{"formula": "InAu5Al", "sg": "P4/mmm", "xc": "OFR2", "cell volume per atom [Å^3/atom]": 18.0}
{"formula": "Ag2VPO6", "sg": "C2/m", "xc": "r²SCAN", "calculated band gap [eV]": 1.91}